DFT results

[DFT-r2SCAN] Ti₅Al [P6̄2m]: unscreened Drude plasma energy = 2.75 eV, minimum Drude plasma frequency over polarization directions = 2.58 eV, energy of the lowest plasmon mode = 16.76 eV, plasmonic figure of merit −ε′/ε″ at 633 nm = 0.11, total solar absorptance of an opaque surface = 40 %, visible transmittance T_vis at a film thickness of 10 nm = 20 %
[DFT-r2SCAN] Sc₃PS₂ [P3̄m1]: unscreened Drude plasma energy = 5.59 eV, energy of the lowest plasmon mode = 1.87 eV, width of the transparent window on the high-energy side of the plasmon = 0.00 eV, total solar absorptance of an opaque surface = 46 %, visible transmittance T_vis at a film thickness of 10 nm = 72 %, width of the photon-energy range with hyperbolic dispersion = 0.00 eV
[DFT-r2SCAN] Sr₂Au₄GaGe₃ [P4̄m2]: unscreened Drude plasma energy = 5.25 eV, minimum Drude plasma frequency over polarization directions = 4.65 eV, energy of the lowest plasmon mode = 12.81 eV, plasmonic figure of merit −ε′/ε″ at 633 nm = 0.34, total solar absorptance of an opaque surface = 37 %, visible transmittance T_vis at a film thickness of 10 nm = 32 %
[DFT-r2SCAN] Pd₃AgBi [P2₁/m]: unscreened Drude plasma energy = 4.75 eV, minimum Drude plasma frequency over polarization directions = 4.25 eV, plasmonic figure of merit −ε′/ε″ at 633 nm = 0.38, total solar absorptance of an opaque surface = 37 %, visible transmittance T_vis at a film thickness of 10 nm = 27 %, width of the photon-energy range with hyperbolic dispersion = 0.00 eV
[DFT-r2SCAN] Pt2NiAl [Fm-3m]: unscreened Drude plasma energy = 4.65 eV, energy of the lowest plasmon mode = 18.04 eV, total solar absorptance of an opaque surface = 43 %, visible transmittance T_vis at a film thickness of 10 nm = 32 %, mean imaginary part of the interband dielectric function from 800 to 2500 nm = 35
[DFT-r2SCAN] AuCr4S8 [F-43m]: unscreened Drude plasma energy = 2.13 eV, energy of the lowest plasmon mode = 20.45 eV, total solar absorptance of an opaque surface = 65 %, visible transmittance T_vis at a film thickness of 10 nm = 55 %, mean imaginary part of the interband dielectric function from 800 to 2500 nm = 15
[DFT-r2SCAN] Sr₂AlSi₃ [Imm2]: unscreened Drude plasma energy = 3.90 eV, minimum Drude plasma frequency over polarization directions = 3.14 eV, energy of the lowest plasmon mode = 13.38 eV, total solar absorptance of an opaque surface = 50 %, visible transmittance T_vis at a film thickness of 10 nm = 42 %, width of the photon-energy range with hyperbolic dispersion = 0.00 eV
[DFT-r2SCAN] Rh₂InGa₂ [P4/mbm]: unscreened Drude plasma energy = 4.85 eV, minimum Drude plasma frequency over polarization directions = 3.71 eV, energy of the lowest plasmon mode = 15.40 eV, total solar absorptance of an opaque surface = 45 %, visible transmittance T_vis at a film thickness of 10 nm = 28 %, width of the photon-energy range with hyperbolic dispersion = 0.00 eV
[DFT-r2SCAN] ordered Hf₀.₇₅Zr₀.₂₅Ir₃ [P4/mmm]: unscreened Drude plasma energy = 5.93 eV, minimum Drude plasma frequency over polarization directions = 5.75 eV, energy of the lowest plasmon mode = 14.04 eV, total solar absorptance of an opaque surface = 40 %, visible transmittance T_vis at a film thickness of 10 nm = 24 %, width of the photon-energy range with hyperbolic dispersion = 0.00 eV
[DFT-r2SCAN] BaNi9P5 [P63/mmc]: unscreened Drude plasma energy = 2.35 eV, total solar absorptance of an opaque surface = 48 %, visible transmittance T_vis at a film thickness of 10 nm = 27 %, mean imaginary part of the interband dielectric function from 800 to 2500 nm = 26
[DFT-r2SCAN] MgFe2P2 [I4/mmm]: unscreened Drude plasma energy = 1.87 eV, energy of the lowest plasmon mode = 20.22 eV, total solar absorptance of an opaque surface = 53 %, visible transmittance T_vis at a film thickness of 10 nm = 30 %, mean imaginary part of the interband dielectric function from 800 to 2500 nm = 25
[DFT-r2SCAN] Mg₄RuPtSi₂ [P6̄m2]: unscreened Drude plasma energy = 4.91 eV, minimum Drude plasma frequency over polarization directions = 0.54 eV, energy of the lowest plasmon mode = 16.87 eV, total solar absorptance of an opaque surface = 47 %, width of the photon-energy range with hyperbolic dispersion = 0.44 eV
[DFT-r2SCAN] HfRh₂Ir [P4/mmm]: unscreened Drude plasma energy = 6.19 eV, minimum Drude plasma frequency over polarization directions = 5.98 eV, energy of the lowest plasmon mode = 19.35 eV, plasmonic figure of merit −ε′/ε″ at 633 nm = 0.30, total solar absorptance of an opaque surface = 37 %, visible transmittance T_vis at a film thickness of 10 nm = 29 %
[DFT-r2SCAN] CeCoAl [C2/m]: unscreened Drude plasma energy = 1.89 eV, minimum Drude plasma frequency over polarization directions = 1.71 eV, energy of the lowest plasmon mode = 15.82 eV, total solar absorptance of an opaque surface = 48 %, visible transmittance T_vis at a film thickness of 10 nm = 22 %, width of the photon-energy range with hyperbolic dispersion = 0.00 eV
[DFT-r2SCAN] La₅NiSn₂ [Pbam]: unscreened Drude plasma energy = 1.73 eV, minimum Drude plasma frequency over polarization directions = 1.11 eV, energy of the lowest plasmon mode = 12.01 eV, total solar absorptance of an opaque surface = 47 %, visible transmittance T_vis at a film thickness of 10 nm = 28 %, width of the photon-energy range with hyperbolic dispersion = 0.00 eV
[DFT-r2SCAN] Zr₄In₅Ga₂ [P2/m]: unscreened Drude plasma energy = 2.44 eV, minimum Drude plasma frequency over polarization directions = 1.68 eV, energy of the lowest plasmon mode = 14.34 eV, total solar absorptance of an opaque surface = 45 %, visible transmittance T_vis at a film thickness of 10 nm = 19 %, width of the photon-energy range with hyperbolic dispersion = 0.00 eV